Calculated properties

According to PBEsol+DMFT at 600 K, paramagnetic, V2Cr4Ga3N3 [I4mm] has an instantaneous local moment from dynamical mean-field theory of 3.92 Bohr magnetons, a long-time μ_loc (DMFT) of 3.70 Bohr magnetons and a paramagnetic DMFT band gap of 0.0 eV.